Computed values

| compound | symmetry | functional | remark | result |
|---|---|---|---|---|
| MnSn2Se3 | P21/m, #11 | r2SCAN | - | total magnetic moment 0.00 μB per formula unit |
| Bi8In3Nb4MoO28 | P1, #1 | r2SCAN | the magnetic order is undecided | magnetic moment 3.00 μB per formula unit |
| SrVZnF6 | P312, #149 | WC | - | total magnetic moment per formula unit 3.00 μB |
| Li3BaIn9 | C2/m, #12 | r2SCAN | - | magnetic moment 0.00 μB/formula unit |
| YSc5Al2 | Amm2 | PBE | - | net moment 1.29 μB/formula unit |
| Na6Cu3Ti2SnO12 | C2/m, #12 | r²SCAN+U | the magnetic order is undecided | total spin moment 3.00 μB per formula unit |
| TlInP2S6 | P-31c, #163 | r²SCAN+rVV10 | - | magnetic moment per formula unit 0.00 μB |
| Sr2TiMnO6 | P4/mmm, #123 | PBE | other calculations of this phase find no net moment | net moment per formula unit 3.00 μB |